r2SCAN meta-GGA predicts that V₄MnFe (space group C2/m, #12) has a calculated Eg of 0.00 eV.
r²SCAN+U gives CsMoF₆ (space group Immm, #71) a calculated Eg of 1.71 eV.
mTASK gives Y2Si2O7 (space group Fd-3m) (-1% uniaxial strain along [110]) a calculated Eg of 6.91 eV.
HSE06 hybrid DFT gives γ-chlorpropamide (C₁₀H₁₃ClN₂O₃S) a calculated Eg of 4.77 eV.
r2SCAN meta-GGA gives YScPa₂O₈ (space group P4/mmm, #123) a calculated Eg of 2.86 eV.
r²SCAN+D3(BJ) gives WSe₂ (space group P6̄m2, #187) (-3% equibiaxial strain in (0001)) a calculated Eg of 1.22 eV. In the lab, WSe2 (phase not stated) shows a band gap of 1.2 eV (indirect, bulk, p-type).
HSE06 hybrid DFT predicts that VO₂ (space group Pnma, #62) has a calculated Eg of 2.28 eV. In the lab, VO2 (monoclinic) shows a band gap of 0.6 eV (semiconducting phase, approximate value).
r2SCAN meta-GGA gives SrMgPt₂Ga₂ (space group P3̄m1, #164) a calculated Eg of 0.00 eV.